Computed values

When Cd2Zn3S2Te3 (#160) ((0001) biaxial strain, ε = +1.6%) is calculated with Stillinger-Weber (force field), the min. optical phonon freq. at Γ (imag. as negative) is 36.14 cm^-1.

We ran DFT (LDA) on Sr2SI2 (#166) and found that its min. optical phonon freq. at Γ (imag. as negative) is 50.89 cm^-1.

We ran PET-OMAD-S (machine-learned potential) on Ta2SiC (#194) and found that its min. optical phonon freq. at Γ (imag. as negative) is 79.38 cm^-1.

When MgHgS2 (#160) (at a pressure of 4 GPa) is calculated with DFT (PBEsol), the min. optical phonon freq. at Γ (imag. as negative) is 30.99 cm^-1, the lattice thermal conductivity at room temperature, averaged over x, y and z is 1.615 W m-1 K-1, the lattice thermal conductivity perpendicular to the c axis at room temperature is 2.151 W m-1 K-1, the κ_ph ∥ c at room temperature is 0.542 W m-1 K-1 and the average lattice thermal conductivity of the isotopically pure crystal at room temperature is 1.625 W m-1 K-1.

When PdNiGe (P4/nmm) is calculated with HISS, the min. optical phonon freq. at Γ (imag. as negative) is 110.4 cm^-1.

When SrBi2ZrO6 (#148) is calculated with DFT (r2SCAN), the min. optical phonon freq. at Γ (imag. as negative) is 65.75 cm^-1, the ε_∞ (isotropic average) is 4.715, the direction-averaged n(0) is 2.171 and the optical anisotropy Δn (n_e − n_o) is -0.008.

We ran r2SCAN+D3(BJ) on MgGa2SnO6 (#164) and found that its min. optical phonon freq. at Γ (imag. as negative) is 54.83 cm^-1, its lattice thermal conductivity at room temperature, averaged over x, y and z is 22.88 W m-1 K-1, its lattice thermal conductivity perpendicular to the c axis at room temperature is 32.58 W m-1 K-1 and its average lattice thermal conductivity of the isotopically pure crystal at room temperature is 23.75 W m-1 K-1.

When Ca4B2O6BrCl (#156) is calculated with DFT (PBEsol), the min. optical phonon freq. at Γ (imag. as negative) is -121.2 cm^-1, the ε_∞ (isotropic average) is 3.232, the direction-averaged n(0) is 1.798 and the optical anisotropy Δn (n_e − n_o) is -0.038.

We ran r2SCAN+rVV10 on Sn2PtSe6 (P-3m1) and found that its min. optical phonon freq. at Γ (imag. as negative) is 19.92 cm^-1.

We ran r2SCAN+rVV10 on In2GeCl2Br2 (#71) and found that its min. optical phonon freq. at Γ (imag. as negative) is -111.0 cm^-1.

When Zr2PdAu (#123) is calculated with PET-MAD-S 1.6 (machine-learned potential), the min. optical phonon freq. at Γ (imag. as negative) is 65.11 cm^-1.

We ran DFT (r2SCAN) on rutile stannic oxide (#136) (-2% axial strain in the [001] direction) and found that its min. optical phonon freq. at Γ (imag. as negative) is 113.5 cm^-1.

When Fe3Co5 (#156) is calculated with PET-OMat-S (machine-learned potential), the min. optical phonon freq. at Γ (imag. as negative) is 54.71 cm^-1.

When RhCuTe4 (#10) (+0.8% axial strain in the [100] direction) is calculated with DFT (r2SCAN), the min. optical phonon freq. at Γ (imag. as negative) is 58.85 cm^-1.

When Ta5W (#123) is calculated with SevenNet-l3i5 (machine-learned potential), the min. optical phonon freq. at Γ (imag. as negative) is 57.85 cm^-1.

We ran DFT (PBEsol) on BaSrPd2Ga2Sn4 (Amm2) and found that its min. optical phonon freq. at Γ (imag. as negative) is 61.61 cm^-1.

We ran DFT (r2SCAN) on lead zirconate titanate 50/50 (#8) (-4.5% biaxial strain parallel to (010), zero out-of-plane strain) and found that its min. optical phonon freq. at Γ (imag. as negative) is 35.96 cm^-1.

We ran DFT (PBEsol) on silicon dioxide (#14) and found that its min. optical phonon freq. at Γ (imag. as negative) is 17.92 cm^-1.

When Ta5Mo (Cmmm) is calculated with EAM (force field), the min. optical phonon freq. at Γ (imag. as negative) is 69.74 cm^-1.

When GaAl3P3Sb (Cm) (-3% uniaxial strain along [010], other dimensions held) is calculated with PET-OMat-S (machine-learned potential), the min. optical phonon freq. at Γ (imag. as negative) is 53.45 cm^-1.

When Sr2MgZn (#160) is calculated with DFT (PBEsol), the min. optical phonon freq. at Γ (imag. as negative) is 69.93 cm^-1, the phonon resistivity ρ_ph perpendicular to c at room temperature is 47.68 uOhm cm, the phonon-limited electrical resistivity ρ_c at room temperature is 69.65 uOhm cm, the electron-phonon interaction constant lambda is 0.623 and the 300 K electron mean free path is 3.578 nm.

When L12 titanium trialuminide (+0.5% axial strain in the [110] direction) is calculated with DFT (r2SCAN), the min. optical phonon freq. at Γ (imag. as negative) is 269.2 cm^-1.

We ran DFT (r2SCAN) on SnPbGe2 (#26) ((001) biaxial strain, ε = -1.6%) and found that its min. optical phonon freq. at Γ (imag. as negative) is 27.45 cm^-1.

When Ni2AuZn3 (P4/mmm) (on the lattice of Ni2AuCu3) is calculated with HISS, the min. optical phonon freq. at Γ (imag. as negative) is 92.88 cm^-1.